Calculated properties

IrO12Sc6 [R-3], temperature: 300 K / r2SCAN / phonon frequency below which 50% of the heat is carried for a grain size of 100 nm 86 cm-1 / phonon frequency below which 90% of the heat is carried for a grain size of 100 nm 283 cm-1
Ca4N2S [Cmcm], temperature: 600 K / r2SCAN / phonon frequency below which 50% of the heat is carried for a grain size of 100 nm 95 cm-1 / phonon frequency below which 90% of the heat is carried for a grain size of 100 nm 261 cm-1
CoMgO4Pd [Imma], temperature: 300 K / r2SCAN+U / phonon frequency below which 50% of the heat is carried for a grain size of 100 nm 96 cm-1 / phonon frequency below which 90% of the heat is carried for a grain size of 100 nm 246 cm-1
Lu3RuO7 [Amm2], at 300 K / r2SCAN / phonon frequency below which 50% of the heat is carried for a grain size of 100 nm 63 cm-1 / phonon frequency below which 90% of the heat is carried for a grain size of 100 nm 259 cm-1
alpha-B2O3 [P3121], at 600 K / r2SCAN / phonon frequency below which 50% of the heat is carried for a grain size of 100 nm 169 cm-1 / phonon frequency below which 90% of the heat is carried for a grain size of 100 nm 794 cm-1
pyrochlore Lu2Ge2O7 [Fd-3m], at 300 K / r2SCAN / phonon frequency below which 50% of the heat is carried for a grain size of 100 nm 85 cm-1 / phonon frequency below which 90% of the heat is carried for a grain size of 100 nm 321 cm-1
Li2EuGeS4 [I-42m], at 300 K / r2SCAN / phonon frequency below which 50% of the heat is carried for a grain size of 100 nm 60 cm-1 / phonon frequency below which 90% of the heat is carried for a grain size of 100 nm 204 cm-1
LiCaGaN2 [P21/c], at 300 K / r2SCAN / phonon frequency below which 50% of the heat is carried for a grain size of 100 nm 97 cm-1 / phonon frequency below which 90% of the heat is carried for a grain size of 100 nm 228 cm-1
langasite-type Ga3O14Si2Sr3Ta, temperature: 300 K / r2SCAN / phonon frequency below which 50% of the heat is carried for a grain size of 100 nm 58 cm-1 / phonon frequency below which 90% of the heat is carried for a grain size of 100 nm 238 cm-1
NaO5PTi [P21/c], temperature: 300 K / r2SCAN / phonon frequency below which 50% of the heat is carried for a grain size of 100 nm 141 cm-1 / phonon frequency below which 90% of the heat is carried for a grain size of 100 nm 716 cm-1
Al2S3 [I41/amd], temperature: 300 K / r2SCAN / phonon frequency below which 50% of the heat is carried for a grain size of 100 nm 81 cm-1 / phonon frequency below which 90% of the heat is carried for a grain size of 100 nm 218 cm-1
Bi2OSe2 [P4/nmm], temperature: 300 K / r2SCAN+rVV10 / phonon frequency below which 50% of the heat is carried for a grain size of 100 nm 61 cm-1 / phonon frequency below which 90% of the heat is carried for a grain size of 100 nm 149 cm-1
Ca3P2 [Ia-3], at 300 K / r2SCAN+rVV10 / phonon frequency below which 50% of the heat is carried for a grain size of 100 nm 67 cm-1 / phonon frequency below which 90% of the heat is carried for a grain size of 100 nm 180 cm-1
Mg4MnSeTe4 [I-4], temperature: 300 K / r2SCAN+rVV10 / phonon frequency below which 50% of the heat is carried for a grain size of 100 nm 41 cm-1 / phonon frequency below which 90% of the heat is carried for a grain size of 100 nm 86 cm-1
αII-O5PV, temperature: 300 K / r2SCAN+rVV10 / phonon frequency below which 50% of the heat is carried for a grain size of 100 nm 135 cm-1 / phonon frequency below which 90% of the heat is carried for a grain size of 100 nm 366 cm-1
Ag2Nb4O11 [Cc], at 300 K / r2SCAN / phonon frequency below which 50% of the heat is carried for a grain size of 100 nm 102 cm-1 / phonon frequency below which 90% of the heat is carried for a grain size of 100 nm 385 cm-1
ZnMnAl4Se8 [C2], at 300 K / r2SCAN / phonon frequency below which 50% of the heat is carried for a grain size of 100 nm 50 cm-1 / phonon frequency below which 90% of the heat is carried for a grain size of 100 nm 110 cm-1
titanite-type CaSi2O5 [C2/c], at 300 K / r2SCAN / phonon frequency below which 50% of the heat is carried for a grain size of 100 nm 142 cm-1 / phonon frequency below which 90% of the heat is carried for a grain size of 100 nm 411 cm-1
GaInS3 [P61], temperature: 300 K / r2SCAN / phonon frequency below which 50% of the heat is carried for a grain size of 100 nm 35 cm-1 / phonon frequency below which 90% of the heat is carried for a grain size of 100 nm 82 cm-1
GeNb2O6 [R3m], temperature: 300 K / r2SCAN / phonon frequency below which 50% of the heat is carried for a grain size of 100 nm 60 cm-1 / phonon frequency below which 90% of the heat is carried for a grain size of 100 nm 221 cm-1
Ni2O5Sr3 [Immm], temperature: 600 K / r2SCAN+U / phonon frequency below which 50% of the heat is carried for a grain size of 100 nm 103 cm-1 / phonon frequency below which 90% of the heat is carried for a grain size of 100 nm 316 cm-1
BaPt2S4 [P21/m], temperature: 600 K / r2SCAN / phonon frequency below which 50% of the heat is carried for a grain size of 100 nm 46 cm-1 / phonon frequency below which 90% of the heat is carried for a grain size of 100 nm 168 cm-1
CdO24P6Zr4 [R-3], temperature: 300 K / r2SCAN / phonon frequency below which 90% of the heat is carried for a grain size of 100 nm 285 cm-1
Al2O6Se [Pnnm], temperature: 600 K / r2SCAN / phonon frequency below which 50% of the heat is carried for a grain size of 100 nm 147 cm-1 / phonon frequency below which 90% of the heat is carried for a grain size of 100 nm 384 cm-1
Li2O2 [P-6m2], temperature: 300 K / r2SCAN / phonon frequency below which 50% of the heat is carried for a grain size of 100 nm 164 cm-1 / phonon frequency below which 90% of the heat is carried for a grain size of 100 nm 326 cm-1
MoO6Sr3 [R-3], temperature: 300 K / r2SCAN / phonon frequency below which 50% of the heat is carried for a grain size of 100 nm 58 cm-1 / phonon frequency below which 90% of the heat is carried for a grain size of 100 nm 157 cm-1
double perovskite Ba2HoO6Ru, temperature: 300 K / r2SCAN / phonon frequency below which 50% of the heat is carried for a grain size of 100 nm 124 cm-1 / phonon frequency below which 90% of the heat is carried for a grain size of 100 nm 222 cm-1
Al2SrTe4 [P4/nbm], temperature: 600 K / r2SCAN+rVV10 / phonon frequency below which 50% of the heat is carried for a grain size of 100 nm 42 cm-1 / phonon frequency below which 90% of the heat is carried for a grain size of 100 nm 304 cm-1
CsSSe2Sn [P-1], temperature: 300 K / r2SCAN+rVV10 / phonon frequency below which 50% of the heat is carried for a grain size of 100 nm 29 cm-1 / phonon frequency below which 90% of the heat is carried for a grain size of 100 nm 133 cm-1
Ge2Te3 [P-31m], at 300 K / r2SCAN+rVV10 / phonon frequency below which 50% of the heat is carried for a grain size of 100 nm 34 cm-1 / phonon frequency below which 90% of the heat is carried for a grain size of 100 nm 68 cm-1
BeIn2S4 [I-42m], temperature: 300 K / r2SCAN / phonon frequency below which 50% of the heat is carried for a grain size of 100 nm 54 cm-1 / phonon frequency below which 90% of the heat is carried for a grain size of 100 nm 93 cm-1
BiIIn2Se4 [Pnma], temperature: 300 K / r2SCAN+rVV10 / phonon frequency below which 50% of the heat is carried for a grain size of 100 nm 29 cm-1 / phonon frequency below which 90% of the heat is carried for a grain size of 100 nm 73 cm-1